Simulation summary

| crystal | functional | remark | electron barrier [eV] | hole barrier [eV] |
|---|---|---|---|---|
| Fm-3m Ir(111) on I-42d SiO2(100) | r2SCAN+rVV10 with HSE06 band edges | this method failed a lab check: a barrier's change between two metals on one substrate | 3.77 | 4.05 |